HSE06 hybrid DFT predicts that Cs2Ni3PdF12 in R-3m has a computed bandgap energy of 1.83 eV.
r²SCAN shifted to the HSE06 gap predicts that Ca2Cu3O5 in Cmmm, no. 65 has a long-wavelength refractive index of 2.41, a high-frequency dielectric constant ε∞ of 5.79, an optical constant n at 589 nm of 2.63, a Δn (long-wavelength limit) of 0.888, a birefringence value (Δn) at λ = 589 nm of 1.202 and an Abbe's number of 7.2.